Formula  Symmetry  Case  Method  Remark  Result
L10 NiFe  P4/mmm  +2.4% shear strain between [001] and [100]  MACE-MPA-0 (machine-learned potential)  -  lowest optical phonon at the zone centre (negative if imaginary) 165.9 cm⁻¹
hexagonal GeSb2Te4  -  valence-band holes  HSE06 + spin-orbit coupling  -  Seebeck coefficient at 300 K (doping 1e+18 per cm³) 233 μV/K; Seebeck coefficient at 300 K (doping 1e+19 per cm³) 136 μV/K; Seebeck coefficient at 300 K (doping 1e+20 per cm³) 105 μV/K; Seebeck coefficient at 300 K (doping 1e+21 per cm³) 33 μV/K
Bi2In2Se5  #164  -  r²SCAN+rVV10  -  elastic constant (C11) 80.6 GPa; elastic constant (C12) 30.2 GPa; elastic constant (C13) 27.8 GPa; elastic constant (C33) 44.7 GPa; elastic constant (C44) 18.6 GPa; elastic constant (C14) -6.5 GPa
SrCo2GeO6  #176  -  DFT (r2SCAN)  -  magnetic moment 0.00 μB per atom
Nb2BN  #63  -  DFT (r2SCAN)  -  mean on site force constant (Nb) 297 N/m; mean on site force constant (B) 225 N/m; mean on site force constant (N) 209 N/m
Cu2AlSe3  Cc  -  DFT (r2SCAN)  -  volume 21.2 Å³ per atom
BaLa2O4  #62  Cl incorporated on the O sublattice, site 4c at 0.07 0.25 0.58, in the growth that favours it most  r²SCAN with HSE06 band edges  further charges may be stable  formation energy with Fermi level in mid gap 0.28 eV
GeSi3  P3m1  -  GFN1-xTB (tight binding)  -  lowest optical phonon at the zone centre (negative if imaginary) 44.47 cm⁻¹